Simulation summary

Crystal; Symmetry; Theory; Remark; Result
BCl₃; P6₃/m, hexagonal; r2SCAN+rVV10; -; cell volume V (Z = 2) 198.4 Å³
Cu₂AlTi; P4/nmm, tetragonal; MACE-MPA-0 (machine-learned potential); -; "cell volume V 111.2 Å³; number of formula units Z 2"
Mo₃Nb₂Ti; Cmmm, orthorhombic; HSEsol; -; "cell volume V (Z = 2) 190.2 Å³; volume per atom 15.85 Å³"
Sn₂HfLa₂; Immm, orthorhombic; r2SCAN; -; "cell volume V 302.5 Å³; number of formula units Z 2; volume per atom 30.25 Å³"
Pd; -; PBEsol; -; cell volume V (4 atoms) 58.08 Å³
AlRhMo; Pmmm, orthorhombic; SevenNet-0 (machine-learned potential); -; "cell volume V 52.70 Å³; number of atoms in the cell 3"
fcc Ta; -; AM05; -; "cell volume V 72.69 Å³; number of atoms in the cell 4; volume per atom 18.17 Å³"
GaCsI₄; F4̄3m, cubic; r2SCAN+rVV10; -; "cell volume V 1506 Å³; number of formula units Z 4"
Ni2SiO4; Fd-3m; r2SCAN+U; -; cell volume V (56 atoms) 523.0 Å³
FeAg₃Cl₆; P3̄1m, trigonal; r2SCAN+rVV10; -; cell volume V (Z = 1) 211.7 Å³
rock-salt HgTe; Fm-3m; r2SCAN; -; "cell volume V 226.5 Å³; number of atoms in the cell 8"
Ni₁₅TiSb₄; P4/mmm, tetragonal; r2SCAN; -; "cell volume V 246.8 Å³; number of formula units Z 1"
Ba₂NaIO₆; P2₁, monoclinic; PBE; -; "cell volume V 334.8 Å³; number of formula units Z 2"
Cu₃Co; Cmmm, orthorhombic; MEAM (force field); -; "cell volume V 94.07 Å³; number of formula units Z 2"
Zn₃O₂; P3m1, trigonal; r2SCAN; -; cell volume V (5 atoms) 68.15 Å³
Zn₃Pt₃Sc₂Zr; Amm2, orthorhombic; HSE06; -; "cell volume V 313.4 Å³; number of formula units Z 2"
Ta₆O; C2/m, monoclinic; PBEsol; -; "cell volume V 224.1 Å³; number of atoms in the cell 14"
Zr₄Nb₂B₃C; C2, monoclinic; HSE06; -; cell volume V (Z = 2) 310.9 Å³
InSb₂S₄Cl; C2/m, monoclinic; rVV10; -; "cell volume V 804.2 Å³; number of formula units Z 4"
wolframite-type MgWO4; P2/c; PBEsol; -; cell volume V (12 atoms) 131.4 Å³
Heusler MnCo₂Sb; Fm3̄m, cubic; r2SCAN; -; cell volume V (16 atoms) 213.1 Å³
PbNiO₃; R3c, rhombohedral; r2SCAN; doubtful: the cells may be in different spin or electronic states, so their differences needn't come from the stated change; "cell volume V (hexagonal axes, Z = 6) 329.0 Å³; volume per atom 10.97 Å³"
Ca₃PBr₃; Pm3̄m, cubic; LDA; -; "cell volume V 185.4 Å³; number of formula units Z 1"
BaLi₂Si₄; Ima2, orthorhombic; PBE; -; cell volume V (56 atoms) 1302 Å³